First-principles data

cubic InZr3B (Pm-3m, no. 221), carbon-on-boron substitution (C_B), 25% C / LDA+SOC / density of states within about 0.4 eV of the Fermi energy: 0.585 states/eV per atom
tetragonal Pt2Si (I4/mmm, no. 139), lithium-on-platinum substitution (Li_Pt), 1 in 32 / DFT (r2SCAN) / density of states within about 0.4 eV of the Fermi energy: 0.286 states/eV per atom
orthorhombic Ni4Zr3Si4 (Immm, no. 71) / DFT (LDA) / density of states within about 0.4 eV of the Fermi energy: 0.425 states/eV per atom
cubic Cu2YLa (Fm-3m, no. 225), cobalt-on-copper substitution (Co_Cu), 1 in 16 / DFT (r2SCAN) / density of states within about 0.4 eV of the Fermi energy: 0.754 states/eV per atom